Calculated properties

| crystal | symmetry | system | functional | remark | result |
|---|---|---|---|---|---|
| α-Al2O3 | R-3c | C on O's site next to Zr on Al's site | HSE06 | C_O–Zr_Al(+7) has rearranged away from the named sites; C_O–Zr_Al(+7) may not be converged; the host may rearrange around C_O–Zr_Al(+7); shallow levels aren't counted | highest charge state in which the defect is stable 7 e |
| elemental silicon (Si) | - | (Li<sub>i</sub> + Zn<sub>Si</sub>) complex | HSE06 | shallow levels aren't counted | highest charge state in which the defect is stable 0 e; lowest stable charge state -1 e |
| 4H-carborundum | P6<sub>3</sub>mc | (Sc<sub>Si</sub> + B<sub>C</sub>) complex | HSE06 | B_C–Sc_Si(+3) can rearrange into a lower defect; B_C–Sc_Si(+3) has rearranged away from the named sites; B_C–Sc_Si can rearrange into a lower defect; shallow levels aren't counted | highest charge state in which the defect is stable 3 e |
| magnesia (MgO) | - | (v<sub>Mg</sub> + N<sub>O</sub>) complex | HSE06 | N_O–v_Mg(+5) may not be converged; N_O–v_Mg can rearrange into a lower defect; shallow levels aren't counted | highest charge state in which the defect is stable 5 e |
| C | Fd-3m | B on C's site next to Ge on C's site | HSE06 | shallow levels aren't counted | highest charge state in which the defect is stable 1 e; lowest stable charge state -1 e |
| hexagonal La2O3 | P-3m1 | Ge on La's site next to Ge on La's site | HSE06 | the host may rearrange around Ge_La–Ge_La(+3); shallow levels aren't counted | highest charge state in which the defect is stable 3 e |
| cuprite dicopper oxide | - | (v<sub>O</sub> + Cl<sub>O</sub>) complex | HSE06 | shallow levels aren't counted | highest charge state in which the defect is stable 1 e; lowest stable charge state -1 e |